Simulation summary

Task: estimate the HSE06 hybrid DFT result for trigonal Ba₃Pd₂PaO₉ (space group #164).
Answer: max. abs. magnetic moment per Pd atom (within atomic spheres) 0.38 Bohr magnetons

Q: What does r2SCAN meta-GGA give for CaPd2Bi2 (space group P21/m)?
A: The plasma frequency ωp is 3.91 eV, the Fermi-surface rms average of vF is 5.51 ×10⁵ m/s, the ρ0λ product is 18.9 ×10⁻¹⁶ Ω m², the smallest intraband plasma frequency is 2.63 eV, the maximum plasma energy ħω_p is 4.56 eV and the ρλ product along the best axis is 13.5 ×10⁻¹⁶ Ω m².

Q: What does r²SCAN+U give for the (201̄) monoclinic K₅CuO₄ surface (space group #14) (remark: perhaps lowered by a distortion)?
A: The E_surf is 0.41 J/m².

Task: estimate the r²SCAN+rVV10 result for monoclinic C₈H₁₀MnN₄O₆ (space group #14).
Answer: Curie–Weiss θ -1.4 K

Q: What does HSE06 hybrid DFT give for monoclinic ordered Zn₀.₃₇₅Hg₀.₆₂₅Se₀.₅Te₀.₅ (space group #8)?
A: The calculated Eg^dir is 0.181 eV.

Q: What does r²SCAN + SOC give for cubic Ca₃Pb (space group #221) (remark: The undoped crystal's own electrons and holes change the coefficient by 10 μV/K or more up to 10²⁰ per cm³ at 300 K, up to 10²¹ at 600 K and up to 10²¹ at 900 K, and the second set's often at heavier doping and lower temperature too. Those values, of which some even have their sign reversed, hang on the overlap, and on giving electrons and holes the same relaxation time. r2SCAN can close a real gap. HSE06 gives these bands no gap)?
A: The relaxation-time-normalized electrical conductivity of the undoped crystal at room temperature is 20 ×10¹⁸ per Ω m s, the relaxation-time-normalized electrical conductivity of the undoped crystal at 600 K is 23 ×10¹⁸ per Ω m s and the relaxation-time-normalized electrical conductivity of the undoped crystal at 900 K is 29 ×10¹⁸ per Ω m s.

Task: estimate the r2SCAN meta-GGA result for hexagonal YTiGe₃ (space group #194).
Answer: ε′(633 nm) 8.3 and imaginary permittivity ε″ at 633 nm 20

Q: What does r2SCAN meta-GGA give for monoclinic RbAg₂PSeS₃ (space group #8)?
A: The E above hull is 6 meV per atom, the atomization energy per atom is 3.22 eV/atom and the mass per unit volume is 4.36 g/cm³.